{"compound": "NbZn₂Ga", "space_group": "#123", "method": "SevenNet-l3i5 (machine-learned potential)", "remark": "without LO-TO splitting", "highest zone-center phonon [cm⁻¹]": 234}
{"compound": "Nb3Co4Ga2", "space_group": "P-3m1", "method": "DFT-r2SCAN", "field gradient Vzz (Ga) [×10²¹ V/m²]": -1.11, "field gradient's asymmetry (Ga)": 0.00, "quadrupole coupling size (Ga) [MHz]": 4.60, "highest NQR line (Ga) [MHz]": 2.30}
{"compound": "diamond-cubic C", "system": "Wᵢ migration, neutral", "method": "RPA+ on r²SCAN's orbitals", "migration barrier (in all three dimensions) [eV]": 4.34}
{"compound": "CoTaTe₂", "space_group": "#156", "system": "at 300 K", "method": "r²SCAN+rVV10", "median speed (heat carriers along the worst direction) [km/s]": 1.4, "median lifetime (heat carriers along the worst direction) [ps]": 190}
{"compound": "Lu₂CrAlO₆", "space_group": "#123", "method": "DFT-r2SCAN", "remark": "not the ground state", "hole mass (harmonic mean over directions) [m_e]": 1.526, "shear modulus (Hill average) [GPa]": 125.9, "Young's modulus (Hill average) [GPa]": 317.6, "elastic constant C11 [GPa]": 387.1, "elastic constant C12 [GPa]": 173.5, "elastic constant C13 [GPa]": 105.0}
{"compound": "Tl₂CaMnI₆", "space_group": "#146", "method": "r²SCAN+U+rVV10", "sizes of spin moments (with spin-orbit coupling, Mn) [μB]": 4.62}
{"compound": "Rb₃Ca₂Cl₇", "space_group": "#139", "method": "DFT-r2SCAN", "magnetic moment [μB per atom]": 0.00}
{"compound": "Ti₃Nb₅S₁₂", "space_group": "#150", "system": "double counting: fixed, bands: pbesol, kelvin: 600", "method": "PBEsol+DMFT at 600 K with a fixed double counting", "magnetic ions' share of the states at the poorer edge of the gap by DMFT, taken as 0 if there is no gap or a wide band sets it [%]": 0.00}
{"compound": "Ti₂CAs", "space_group": "#194", "method": "DFT-r2SCAN", "resistivity times mean free path along worst axis [×10⁻¹⁶ Ω m²]": 14.9}
{"compound": "GeSe(100) on P(010)", "method": "r²SCAN+rVV10 with HSE06 band edges", "valence offset (film less substrate) [eV]": -0.363, "conduction offset (film less substrate) [eV]": 0.576}
{"compound": "Ca₃C₃Se", "space_group": "#156", "method": "DFT-HSE06", "computed band gap [eV]": 2.07}
{"compound": "V₂Co₉Zn", "space_group": "#123", "method": "DFT-r2SCAN", "interband ε2 (0.5 eV)": 68, "interband ε2 (0.75 eV)": 55, "interband ε2 (1 eV)": 54, "interband ε2 (1.25 eV)": 53, "interband ε2 (1.5 eV)": 48, "interband ε2 (2 eV)": 39}
{"compound": "(110)-oriented HfMoTc surface", "space_group": "#74", "method": "DFT-r2SCAN", "surface energy [J/m²]": 2.90}
{"compound": "ScPt₂In", "space_group": "#63", "method": "DFT-r2SCAN", "permittivity at 633 nm (ε1)": -5.3, "permittivity at 633 nm (ε2)": 12}
{"compound": "Hf/GaSb(001) contact", "method": "DFT-r2SCAN", "interface energy [J/m²]": -0.0127}
{"compound": "Cd2Hg3S2Te3", "space_group": "R3m", "method": "DFT-r2SCAN", "volume [Å³ per atom]": 31.3}
{"compound": "Ti₆AlBi₂", "space_group": "#189", "method": "DFT-r2SCAN", "shear modulus [GPa]": 54.8, "Young's modulus [GPa]": 140, "Poisson ratio": 0.28, "density [g/cm³]": 7.04, "hydrostatic bulk modulus [GPa]": 105, "universal anisotropy index": 0.05}
{"compound": "Fe5Ni4", "space_group": "I4/mmm", "method": "DFT-r2SCAN", "bulk modulus [GPa]": 189}
{"compound": "Ti₃Se", "space_group": "#82", "method": "DFT-r2SCAN", "bulk modulus [GPa]": 136}
{"compound": "InGaSe₂", "space_group": "#156", "method": "DFT (LDA)", "remark": "without LO-TO splitting", "highest zone-center phonon [cm⁻¹]": 273}
{"compound": "BaFe₄O₇", "space_group": "#176", "system": "+0.75% uniaxial strain along [1-100]", "method": "DFT-PBEsol", "remark": "not the ground state", "magnetic moment [μB per atom]": 1.00}
{"compound": "AlB2-type CaSi₂", "method": "DFT-HSE06", "density of states within about 0.2 eV of the Fermi level [states/eV per atom]": 0.443, "mean Fermi velocity [10⁵ m/s]": 7.614}
{"compound": "ScPdCuZn", "space_group": "#216", "method": "DFT-r2SCAN", "unscreened plasma energy of free electrons [eV]": 6.18, "lowest plasmon [eV]": 2.28, "width of clear window above plasmon [eV]": 0.00, "plasmonic quality −ε1/ε2 at 633 nm": 2.0, "sunlight absorbed by an opaque piece [%]": 31, "daylight through a 10 nm film [%]": 66}
{"compound": "Au2Cu2Sn3Bi", "space_group": "P3m1", "system": "(11-20) surface, 10.7 Å film", "method": "DFT-PBEsol", "surface energy [J/m²]": 0.79}
{"compound": "Mg4NiPt3", "space_group": "I4/mmm", "system": "(101) surface, ending in half a plane of Ni over Mg", "method": "DFT-r2SCAN", "surface energy [J/m²]": 1.48}
{"compound": "Al₂P₄S₁₃", "space_group": "#2", "method": "r²SCAN+rVV10", "bulk modulus [GPa]": 18}
{"compound": "SrLa₁₂Co₆", "space_group": "#204", "method": "DFT-r2SCAN", "magnetic moment [μB per atom]": 0.04}
{"compound": "Ba₂GeAs₂", "space_group": "#14", "system": "interstitial hydrogen atom (Hᵢ)", "method": "DFT-HSE06", "transition level above valence band (+1/0) [eV]": 0.46, "transition level below conduction band (+1/0) [eV]": 0.45, "transition level above valence band (0/-1) [eV]": 0.58, "transition level below conduction band (0/-1) [eV]": 0.33}
{"compound": "RbCuRhCl₆", "space_group": "#5", "method": "r²SCAN+U+rVV10", "field gradient Vzz (Rb) [×10²¹ V/m²]": -4.37, "field gradient's asymmetry (Rb)": 0.04, "quadrupole coupling size (Rb) [MHz]": 14.1, "highest NQR line (Rb) [MHz]": 7.05, "field gradient Vzz (Cu) [×10²¹ V/m²]": -19.1, "field gradient's asymmetry (Cu)": 0.03}
{"compound": "cubic spinel ZnIn₂O₄", "system": "p-type conduction", "method": "HSE06 + SOC", "Seebeck coefficient at 300 K (doping 1e+18 per cm³) [μV/K]": 860, "Seebeck coefficient at 300 K (doping 1e+19 per cm³) [μV/K]": 662, "Seebeck coefficient at 300 K (doping 1e+20 per cm³) [μV/K]": 463, "Seebeck coefficient at 300 K (doping 1e+21 per cm³) [μV/K]": 263}
{"compound": "Ti6PdGe2", "space_group": "P-62m", "method": "DFT-r2SCAN", "states at the Fermi level per eV per atom of its element (Ti 3d)": 0.69, "states at the Fermi level per eV per atom of its element (Pd 4d)": 0.12, "states at the Fermi level per eV per atom of its element (Ge 4s)": 0.008, "states at the Fermi level per eV per atom of its element (Ge 4p)": 0.11}
{"compound": "BaLa₂ZrO₆", "space_group": "#146", "method": "WC", "formation energy [eV per atom]": -3.49}